r2SCAN+rVV10 predicts that C4H14F4N2O2V (space group P-1) has an elastic constant (C44) of 13.9 GPa, an elastic constant (C55) of 16.6 GPa, an elastic constant (C66) of 12.6 GPa, an elastic constant (C14) of 1.2 GPa, an elastic constant (C15) of 10.4 GPa and an elastic constant (C16) of 1.3 GPa.
DFT-r2SCAN predicts that triclinic Ta3Nb8Pt2 (space group P-1, no. 2) has a states at the Fermi level of 0.78 per eV per atom.
r2SCAN+U predicts that monoclinic Rb2NpBr4Cl2 (space group C2/m, no. 12) has a volume of 34.9 Å³/atom.
r2SCAN+rVV10 gives monoclinic Rb2Ag2BaCl6 (space group C2/m, no. 12) an electron mass (at 3° from the normal to the bc plane) of 0.42 m_e, an electron mass (along b) of 0.52 m_e and an electron mass (at 3° from c) of 0.59 m_e.
r2SCAN+rVV10 gives tetragonal InGaSb2(100) [zincblende (110)] covered by tetragonal Hf5Te4(110) (remark: this method failed a lab check: work of separation) a work of separation of 0.661 J/m².
r2SCAN+rVV10 predicts that cubic Si(110) covered by cubic Rb2S(110) has a work of separation of 0.929 J/m², a shortest distance across of 2.18 Å and an interface dipole of -3.33 eV.
a dielectric-dependent hybrid with spin–orbit coupling predicts that β-Al0.75Ga1.25O3/β-Al1.25In0.25Ga0.5O3 on a (−201) β-Ga2O3 substrate has an electron barrier from the first layer into the second of 0.205 eV, a theoretical first layer's gap of 5.731 eV and a theoretical second layer's gap of 5.958 eV.
DFT-r2SCAN gives orthorhombic Na2ZnS2 (space group Ibam, no. 72) an energy above hull of 10 meV/atom, a cohesive energy of 3.08 eV/atom and a density of 2.80 g/cm³.
PET-MAD-S 1.6 (machine-learned potential) predicts that tetragonal AuCu2SbS4 (space group I-42m, no. 121) (uniaxial [001] strain of +1%) has a volume of 20.7 Å³/atom.
DFT-r2SCAN gives the tetragonal Li3DyPd8Sn4(101) surface (space group P4/mmm, no. 123) a work function of 4.04 eV.
r2SCAN+rVV10 gives La4IrPTe2 (space group P2/m) a states at the Fermi level of 0.74 per eV per atom.
DFT-r2SCAN gives monoclinic YAu8Zn2 (space group C2/m, no. 12) a states at the Fermi level per eV per atom of its element (Y 4d) of 0.39, a states at the Fermi level per eV per atom of its element (Au 5d) of 0.048 and a states at the Fermi level per eV per atom of its element (Zn 3d) of 0.004.
DFT-r2SCAN gives tetragonal Y2O2(SeO4) (space group I41/acd, no. 142) (remark: without LO-TO splitting) a highest zone-center phonon frequency of 923 cm-1.
DFT-r2SCAN predicts that tetragonal TaMn2Pd9 (space group P4/mmm, no. 123) has a mean Bader charge (Ta) of 1.66 e, a mean Bader charge (Mn) of 0.95 e and a mean Bader charge (Pd) of -0.39 e.
DFT-r2SCAN predicts that monoclinic NbPd2Pt2 (space group C2/m, no. 12) has a states at the Fermi level per eV per atom of its element (Nb 4d) of 0.91, a states at the Fermi level per eV per atom of its element (Pd 4d) of 0.46 and a states at the Fermi level per eV per atom of its element (Pt 5d) of 0.49.
DFT-r2SCAN gives TaPd5 (space group C2/m) a volume of 15.1 Å³/atom.